DFT results

Q: What does optB88-vdW give for alpha-SnO [P4/nmm]?
A: The unit-cell volume (Z = 2) is 78.34 Å³.

Q: What does PBE give for cerium yttrium silicide (CeY2Si2) [P4/mbm]?
A: The unit-cell volume is 238.5 Å³ and the number of atoms in the cell is 10.

Q: What does HSE06 give for Lu2OSeF2 [R-3m]?
A: The unit-cell volume (hexagonal axes, Z = 6) is 536.6 Å³ and the volume per atom is 14.90 Å³.

Q: What does PBE give for ordered Ga0.125Al0.875N [P3m1]?
A: The unit-cell volume (16 atoms) is 172.4 Å³.

Q: What does r2SCAN+U give for cobalt manganese oxide (Co5Mn2O8) [Immm]?
A: The unit-cell volume is 309.9 Å³ and the number of atoms in the cell is 30.

Q: What does r2SCAN give for yttrium boride (YB6) [Pm-3m]?
A: The unit-cell volume (Z = 1) is 68.39 Å³.

Q: What does r2SCAN0 give for rubidium rhenium oxide (Rb3ReO5) [P2/c]?
A: The unit-cell volume is 779.4 Å³, the number of formula units Z is 4 and the volume per atom is 21.65 Å³.

Task: estimate the r2SCAN+rVV10 result for cobalt iron ruthenium sulfide (Co2FeRuS5) [I-4].
Answer: unit-cell volume (Z = 16) 2236 Å³ and volume per atom 15.53 Å³

Task: estimate the r2SCAN result for NiZn2 intermetallic [C2/m].
Answer: unit-cell volume (24 atoms) 295.4 Å³

Q: What does r2SCAN+rVV10 give for barium zinc iodide (Ba2Zn2I) [P6_3/mmc]?
A: The unit-cell volume (10 atoms) is 344.3 Å³.

Task: estimate the r2SCAN result for Mn3Fe2 [P4/mmm] (remark: doubtful: it relaxed to a cell whose proportions differ from the given one's by over 8%).
Answer: unit-cell volume 133.9 Å³ and number of atoms in the cell 10

Q: What does MACE-MPA-0 (machine-learned potential) give for LuSb2O4Cl [P4/mmm]?
A: The unit-cell volume (8 atoms) is 121.8 Å³ and the volume per atom is 15.23 Å³.

Task: estimate the PET-OMat-S (machine-learned potential) result for ruthenium cobalt silicide (RuCo4Si10) [C2/m].
Answer: unit-cell volume (30 atoms) 396.1 Å³

Q: What does r2SCAN give for K3Cr4S8 [R3m]?
A: The unit-cell volume (hexagonal axes) is 957.6 Å³ and the number of atoms in the cell is 45.

Task: estimate the PBEsol result for strontium silver oxide (SrAgO2) [P4/mmm].
Answer: unit-cell volume 58.02 Å³ and number of atoms in the cell 4

Q: What does SOGGA give for ordered Zn0.2Hg0.8Se0.4Te0.6 [I-4m2]?
A: The unit-cell volume is 611.0 Å³, the number of atoms in the cell is 20 and the volume per atom is 30.55 Å³.